DFT results

Q: What does r²SCAN+rVV10 give for Ra2LaAg5S6 (space group C2/m)?
A: The ΔEf is -1.23 eV per atom.